Calculated properties

Q: What does r2SCAN meta-GGA give for OsMg6S6O2 [I4/mmm, no. 139]?
A: The formation energy is -1.47 eV per atom.

Q: What does revTPSS give for DyPtBi [F-43m]?
A: The formation energy is -0.99 eV per atom.

Task: estimate the r2SCAN+U result for Cu5ZnTi4Ta4O24 [P222].
Answer: formation energy -2.52 eV per atom

Q: What does optB86b-vdW give for VSnTe4 [P-6m2, no. 187]?
A: The formation energy is -0.10 eV per atom.

Task: estimate the MACE-MPA-0 (machine-learned potential) result for ordered PbHf0.5Ti0.5O3 [P4/mmm, no. 123].
Answer: formation energy -2.56 eV per atom

Task: estimate the r2SCAN meta-GGA result for Nb2SiO5 [P-1].
Answer: formation energy -2.73 eV per atom

Q: What does r2SCAN+U give for VZnO3 [P-1, no. 2]?
A: The formation energy is -2.16 eV per atom.

Q: What does r2SCAN meta-GGA give for Fe2Mn [Cmcm, no. 63]?
A: The formation energy is 0.10 eV per atom.

Task: estimate the r2SCAN+rVV10 result for Sn2PbBaO6 [R3, no. 146].
Answer: formation energy -2.10 eV per atom

Q: What does r2SCAN meta-GGA give for Rh3BiS6 [P-31c, no. 163]?
A: The formation energy is -0.52 eV per atom.

Task: estimate the DFT-LDA result for PtCo3Al4 [Im-3m].
Answer: formation energy -0.68 eV per atom

Task: estimate the r2SCAN meta-GGA result for Ga3MgBa2Ge4 [P-4m2, no. 115].
Answer: formation energy -0.44 eV per atom

Q: What does r2SCAN meta-GGA give for Sc3Te2S2 [C2/m, no. 12]?
A: The formation energy is -1.82 eV per atom.

Q: What does r2SCAN meta-GGA give for Au6CuBa2Ge [R-3m, no. 166]?
A: The formation energy is -0.49 eV per atom.

Task: estimate the r2SCAN+rVV10 result for SnS2O6F2 [P21/c, no. 14].
Answer: formation energy -1.61 eV per atom

Q: What does r2SCAN+rVV10 give for K4BaP2S8 [Ibam]?
A: The formation energy is -1.30 eV per atom.

Task: estimate the DFT-LDA result for Al3ZnZr2 [P63/mmc, no. 194].
Answer: formation energy -0.52 eV per atom

Q: What does HSE06 hybrid DFT give for Mg3Hg3SSe5 [P3m1, no. 156]?
A: The formation energy is -0.84 eV per atom.

Task: estimate the r2SCAN meta-GGA result for Sn2Ni4Sr [I4/mcm, no. 140].
Answer: formation energy -0.29 eV per atom

Q: What does DFT (PBEsol) give for Ru3CoMn2Ca3Sb6 [F222, no. 22] (remark: doubtful)?
A: The formation energy is -0.28 eV per atom.

Q: What does r2SCAN meta-GGA give for Al16MnSr7Si16O64 [P-3, no. 147]?
A: The formation energy is -3.21 eV per atom.

Q: What does RPA@r2SCAN give for PdB4 [R-3m, no. 166]?
A: The formation energy is 0.12 eV per atom.

Q: What does RPA@r2SCAN give for BSe [P-3m1, no. 164]?
A: The formation energy is -0.28 eV per atom.

Task: estimate the r2SCAN meta-GGA result for AlGaS3 [Cc, no. 9].
Answer: formation energy -1.03 eV per atom